Calculated properties

tetragonal NbScN₂ (space group I4₁/amd)
functional: r2SCAN
atomic volume: 10.9 Å³/atom

orthorhombic NiRhIrTa (space group Pmmm)
functional: SevenNet-l3i5 (machine-learned potential)
atomic volume: 14.3 Å³/atom

Bi2Te3O10 (space group C2/c)
functional: PBEsol
atomic volume: 15.8 Å³/atom

Mg2In3Sn3 (space group Pmmm)
functional: r2SCAN
atomic volume: 25.0 Å³/atom

YMn2GeN (space group Cmcm)
functional: r2SCAN
atomic volume: 15.0 Å³/atom

monoclinic Bi₄Mg₂Sr₃ (space group C2/m)
functional: r2SCAN+rVV10
atomic volume: 33.3 Å³/atom

CaCuO2 (space group P4/mmm)
functional: OFR2
atomic volume: 11.5 Å³/atom

monoclinic RhAs₄ (space group C2/m)
functional: r2SCAN+rVV10
atomic volume: 20.5 Å³/atom

Ti4RuAlC2 (space group P-6m2)
functional: r2SCAN
atomic volume: 13.2 Å³/atom

monoclinic FeO₃ (space group C2/m)
functional: r2SCAN+U+rVV10
atomic volume: 13.5 Å³/atom

trigonal Nb₄SeS₇ (space group P3m1)
functional: r2SCAN+rVV10
atomic volume: 19.9 Å³/atom

triclinic C₃₀H₄₄P₂PtS₂ (space group P1̄)
functional: r2SCAN+rVV10
atomic volume: 9.3 Å³/atom